Formula  Symmetry  Method  Maximum longitudinal piezoelectric coefficient e_33* [C/m²]  Highest longitudinal piezoelectric charge constant d [pC/N]  max. shear d coefficient [pC/N]  Absolute hydrostatic piezoelectric constant d_h [pC/N]  Maximum longitudinal piezoelectric voltage coefficient [mV m/N]  Maximum thickness-mode electromechanical coupling coefficient k_t² [%]
O6 Rb1 S1 V1  P212121, orthorhombic  r2SCAN  0.03  1.1  5.2  0.0  13.8  0.0
molybdenum dibromide dioxide  Cc, monoclinic  r2SCAN+rVV10 and r2SCAN  2.02  47.9  60.6  10.9  264  42.5
Er2Cu2O5  Pna21  r2SCAN and HSE06  0.09  0.2  0.5  0.8  2.3  0.0
Mg4 Mn1 Se5  I-4, tetragonal  r2SCAN+rVV10 and HSE06  0.26  5.3  9.2  0.0  84.8  1.3